First-principles data

Formula; Symmetry; Functional; Density [g/cm³]; Energy above competing phases [meV/atom]; Cohesive energy [eV/atom]
MgSiAsP; I212121; r²SCAN+rVV10; 3.00; 5; 3.77